First-principles data

With hybrid DFT (HSE06), we obtain for LiSmCu2P2 (P-3m1) an intrinsic thermopower at room temperature with a scattering rate proportional to the density of states of -8 μV/K, an intrinsic thermopower at 600 K with a scattering rate proportional to the density of states of -13 μV/K and an intrinsic thermopower at 900 K with a scattering rate proportional to the density of states of -14 μV/K.
Calculations on BiZnInS4 (Imma) with HSE06+SOC yield an intrinsic thermopower at 900 K with a scattering rate proportional to the density of states of -654 μV/K.
Calculations on CaPt3O6 (Cmmm) with r2SCAN+SOC (remark: The undoped crystal's own electrons and holes change the coefficient by 10 μV/K or more up to 10¹⁸ per cm³ at 300 K, up to 10²⁰ at 600 K and up to 10²⁰ at 900 K, and the second set's often at heavier doping and lower temperature too. Those values hang on the gap, and on giving electrons and holes the same relaxation time. r2SCAN usually makes a gap too narrow. HSE06 gives these bands a gap of 1.02 eV) yield an intrinsic thermopower at room temperature with a scattering rate proportional to the density of states of 202 μV/K, an intrinsic thermopower at 600 K with a scattering rate proportional to the density of states of 261 μV/K and an intrinsic thermopower at 900 K with a scattering rate proportional to the density of states of 251 μV/K.
Calculations on Hf2TiNi2Pd2As4 (Pm) with r2SCAN+SOC (remark: The undoped crystal's own electrons and holes change the coefficient by 10 μV/K or more up to 10²⁰ per cm³ at 300 K, up to 10²¹ at 600 K and up to 10²¹ at 900 K, and the second set's often at heavier doping and lower temperature too. Those values, of which some even have their sign reversed, hang on the overlap, and on giving electrons and holes the same relaxation time. r2SCAN can close a real gap. HSE06 gives these bands no gap) yield an intrinsic thermopower at room temperature with a scattering rate proportional to the density of states of -5 μV/K, an intrinsic thermopower at 600 K with a scattering rate proportional to the density of states of 7 μV/K and an intrinsic thermopower at 900 K with a scattering rate proportional to the density of states of 19 μV/K.
With r2SCAN+SOC, we obtain for LuHCl (R-3m) (remark: The undoped crystal's own electrons and holes change the coefficient by 10 μV/K or more up to 10²⁰ per cm³ at 300 K, up to 10²⁰ at 600 K and up to 10²⁰ at 900 K, and the second set's often at heavier doping and lower temperature too. Those values, of which some even have their sign reversed, hang on the overlap, and on giving electrons and holes the same relaxation time. r2SCAN can close a real gap. HSE06 gives these bands no gap) an intrinsic thermopower at room temperature with a scattering rate proportional to the density of states of 46 μV/K, an intrinsic thermopower at 600 K with a scattering rate proportional to the density of states of 90 μV/K and an intrinsic thermopower at 900 K with a scattering rate proportional to the density of states of 89 μV/K.
Calculations on wurtzite GaAs with r2SCAN+SOC (remark: The undoped crystal's own electrons and holes change the coefficient by 10 μV/K or more up to 10¹⁸ per cm³ at 900 K, and the second set's often at heavier doping and lower temperature too. Those values hang on the gap, and on giving electrons and holes the same relaxation time. r2SCAN usually makes a gap too narrow. HSE06 gives these bands a gap of 1.23 eV) yield an intrinsic thermopower at 600 K with a scattering rate proportional to the density of states of -708 μV/K and an intrinsic thermopower at 900 K with a scattering rate proportional to the density of states of -474 μV/K.
With HSE06+SOC, we obtain for Au3SbS3 (R3c) an intrinsic thermopower at 900 K with a scattering rate proportional to the density of states of -341 μV/K.
Calculations on Cd2SnGeAs4 (I-4) with r2SCAN+SOC (remark: The undoped crystal's own electrons and holes change the coefficient by 10 μV/K or more up to 10¹⁸ per cm³ at 300 K, up to 10¹⁹ at 600 K and up to 10²⁰ at 900 K, and the second set's often at heavier doping and lower temperature too. Those values, of which some even have their sign reversed, hang on the gap, and on giving electrons and holes the same relaxation time. r2SCAN usually makes a gap too narrow. HSE06 gives these bands a gap of 0.39 eV) yield an intrinsic thermopower at room temperature with a scattering rate proportional to the density of states of -69 μV/K, an intrinsic thermopower at 600 K with a scattering rate proportional to the density of states of -27 μV/K and an intrinsic thermopower at 900 K with a scattering rate proportional to the density of states of -20 μV/K.
With r2SCAN+SOC, we obtain for HgCd3Te4 (P-4m2) (remark: The undoped crystal's own electrons and holes change the coefficient by 10 μV/K or more up to 10¹⁸ per cm³ at 600 K and up to 10¹⁹ at 900 K, and the second set's often at heavier doping and lower temperature too. Those values, of which some even have their sign reversed, hang on the gap, and on giving electrons and holes the same relaxation time. r2SCAN usually makes a gap too narrow. HSE06 gives these bands a gap of 0.84 eV) an intrinsic thermopower at room temperature with a scattering rate proportional to the density of states of -798 μV/K, an intrinsic thermopower at 600 K with a scattering rate proportional to the density of states of -388 μV/K and an intrinsic thermopower at 900 K with a scattering rate proportional to the density of states of -253 μV/K.
With r2SCAN+SOC, we obtain for Ag2SnTe3 (Cmc21) (remark: The undoped crystal's own electrons and holes change the coefficient by 10 μV/K or more up to 10¹⁸ per cm³ at 300 K, up to 10¹⁹ at 600 K and up to 10²⁰ at 900 K, and the second set's often at heavier doping and lower temperature too. Those values, of which some even have their sign reversed, hang on the gap, and on giving electrons and holes the same relaxation time. r2SCAN usually makes a gap too narrow. HSE06 gives these bands a gap of 0.38 eV) an intrinsic thermopower at room temperature with a scattering rate proportional to the density of states of -161 μV/K, an intrinsic thermopower at 600 K with a scattering rate proportional to the density of states of -97 μV/K and an intrinsic thermopower at 900 K with a scattering rate proportional to the density of states of -81 μV/K.
Calculations on Sr2MgAsP (Cmc21) with HSE06+SOC yield an intrinsic thermopower at 900 K with a scattering rate proportional to the density of states of -768 μV/K.
Calculations on DyNiSb (F-43m) with r2SCAN+SOC (remark: The undoped crystal's own electrons and holes change the coefficient by 10 μV/K or more up to 10¹⁹ per cm³ at 600 K and up to 10²⁰ at 900 K, and the second set's often at heavier doping and lower temperature too. Those values hang on the gap, and on giving electrons and holes the same relaxation time. In the DFT code and without spin-orbit coupling, HSE06 gives these bands a gap of 0.45 eV) yield an intrinsic thermopower at room temperature with a scattering rate proportional to the density of states of 575 μV/K, an intrinsic thermopower at 600 K with a scattering rate proportional to the density of states of 280 μV/K and an intrinsic thermopower at 900 K with a scattering rate proportional to the density of states of 172 μV/K.
Calculations on MoO2Br2 (Cc) with HSE06+SOC yield an intrinsic thermopower at 900 K with a scattering rate proportional to the density of states of -195 μV/K.
Calculations on perovskite CaPbO3 with HSE06+SOC yield an intrinsic thermopower at 900 K with a scattering rate proportional to the density of states of -949 μV/K.
Calculations on Cd2Ge2AsP3 (C2) with r2SCAN+SOC (remark: The undoped crystal's own electrons and holes change the coefficient by 10 μV/K or more up to 10¹⁸ per cm³ at 900 K, and the second set's often at heavier doping and lower temperature too. Those values hang on the gap, and on giving electrons and holes the same relaxation time. r2SCAN usually makes a gap too narrow. HSE06 gives these bands a gap of 1.34 eV) yield an intrinsic thermopower at 600 K with a scattering rate proportional to the density of states of -781 μV/K and an intrinsic thermopower at 900 K with a scattering rate proportional to the density of states of -520 μV/K.
Calculations on Hf2Se3S3 (Pm) with HSE06+SOC yield an intrinsic thermopower at 600 K with a scattering rate proportional to the density of states of 558 μV/K and an intrinsic thermopower at 900 K with a scattering rate proportional to the density of states of 336 μV/K.
Calculations on CuAuGa2S4 (I-4) with r2SCAN+SOC (remark: The undoped crystal's own electrons and holes change the coefficient by 10 μV/K or more up to 10¹⁹ per cm³ at 900 K, and the second set's often at heavier doping and lower temperature too. Those values hang on the gap, and on giving electrons and holes the same relaxation time. r2SCAN usually makes a gap too narrow. HSE06 gives these bands a gap of 1.59 eV) yield an intrinsic thermopower at 600 K with a scattering rate proportional to the density of states of -631 μV/K and an intrinsic thermopower at 900 K with a scattering rate proportional to the density of states of -404 μV/K.
Calculations on CaSn5Se6 (C2/m) with HSE06+SOC yield an intrinsic thermopower at room temperature with a scattering rate proportional to the density of states of 73 μV/K, an intrinsic thermopower at 600 K with a scattering rate proportional to the density of states of 68 μV/K and an intrinsic thermopower at 900 K with a scattering rate proportional to the density of states of 28 μV/K.
With r2SCAN+SOC, we obtain for Ti3Ni4Bi2Sb2 (I-42m) (remark: The undoped crystal's own electrons and holes change the coefficient by 10 μV/K or more up to 10¹⁹ per cm³ at 600 K and up to 10²⁰ at 900 K, and the second set's often at heavier doping and lower temperature too. Those values, of which some even have their sign reversed, hang on the gap, and on giving electrons and holes the same relaxation time. HSE06 gives these bands a gap of 0.63 eV) an intrinsic thermopower at room temperature with a scattering rate proportional to the density of states of 234 μV/K, an intrinsic thermopower at 600 K with a scattering rate proportional to the density of states of 166 μV/K and an intrinsic thermopower at 900 K with a scattering rate proportional to the density of states of 84 μV/K.
With r2SCAN+SOC, we obtain for Ca3Te2S (P-3m1) an intrinsic thermopower at 900 K with a scattering rate proportional to the density of states of 199 μV/K.
Calculations on Bi2Ge3Se6 (R3m) with r2SCAN+SOC (remark: The undoped crystal's own electrons and holes change the coefficient by 10 μV/K or more up to 10²⁰ per cm³ at 300 K, up to 10²¹ at 600 K and up to 10²¹ at 900 K, and the second set's often at heavier doping and lower temperature too. Those values, of which some even have their sign reversed, hang on the overlap, and on giving electrons and holes the same relaxation time. r2SCAN can close a real gap. HSE06 gives these bands no gap) yield an intrinsic thermopower at room temperature with a scattering rate proportional to the density of states of 13 μV/K, an intrinsic thermopower at 600 K with a scattering rate proportional to the density of states of 23 μV/K and an intrinsic thermopower at 900 K with a scattering rate proportional to the density of states of 28 μV/K.
Calculations on Sc2SnTe4 (C2/m) with r2SCAN+SOC (remark: The undoped crystal's own electrons and holes change the coefficient by 10 μV/K or more up to 10¹⁹ per cm³ at 300 K, up to 10²⁰ at 600 K and up to 10²⁰ at 900 K, and the second set's often at heavier doping and lower temperature too. Those values, of which some even have their sign reversed, hang on the gap, and on giving electrons and holes the same relaxation time. r2SCAN usually makes a gap too narrow. HSE06 gives these bands a gap of 0.27 eV) yield an intrinsic thermopower at room temperature with a scattering rate proportional to the density of states of 8 μV/K, an intrinsic thermopower at 600 K with a scattering rate proportional to the density of states of 44 μV/K and an intrinsic thermopower at 900 K with a scattering rate proportional to the density of states of 56 μV/K.
With r2SCAN+SOC, we obtain for TaCoGe (Pnma) (remark: The undoped crystal's own electrons and holes change the coefficient by 10 μV/K or more up to 10²¹ per cm³ at 300 K, up to 10²¹ at 600 K and up to 10²¹ at 900 K, and the second set's often at heavier doping and lower temperature too. Those values, of which some even have their sign reversed, hang on the overlap, and on giving electrons and holes the same relaxation time. HSE06 gives these bands no gap) an intrinsic thermopower at room temperature with a scattering rate proportional to the density of states of -47 μV/K, an intrinsic thermopower at 600 K with a scattering rate proportional to the density of states of -46 μV/K and an intrinsic thermopower at 900 K with a scattering rate proportional to the density of states of -33 μV/K.
With r2SCAN+SOC, we obtain for BaSiTe3 (P-1) (remark: The undoped crystal's own electrons and holes change the coefficient by 10 μV/K or more up to 10¹⁸ per cm³ at 900 K, and the second set's often at heavier doping and lower temperature too. Those values hang on the gap, and on giving electrons and holes the same relaxation time. r2SCAN usually makes a gap too narrow. HSE06 gives these bands a gap of 1.43 eV) an intrinsic thermopower at 600 K with a scattering rate proportional to the density of states of 383 μV/K and an intrinsic thermopower at 900 K with a scattering rate proportional to the density of states of 81 μV/K.
Calculations on BiRuTe (P21/c) with r2SCAN+SOC (remark: The undoped crystal's own electrons and holes change the coefficient by 10 μV/K or more up to 10¹⁹ per cm³ at 600 K and up to 10²⁰ at 900 K, and the second set's often at heavier doping and lower temperature too. Those values, of which some even have their sign reversed, hang on the gap, and on giving electrons and holes the same relaxation time. r2SCAN usually makes a gap too narrow. HSE06 gives these bands a gap of 0.76 eV) yield an intrinsic thermopower at room temperature with a scattering rate proportional to the density of states of -7 μV/K, an intrinsic thermopower at 600 K with a scattering rate proportional to the density of states of -72 μV/K and an intrinsic thermopower at 900 K with a scattering rate proportional to the density of states of -75 μV/K.